DFT results

At the DFT-r2SCAN level, CsK₂In₃F₁₂ in R3̄m shows a Bader volume averaged over Cs sites of 32.4 Å^3, a Bader volume averaged over K sites of 22.4 Å^3, a Bader volume averaged over In sites of 11.2 Å^3 and a Bader volume averaged over F sites of 17.4 Å^3.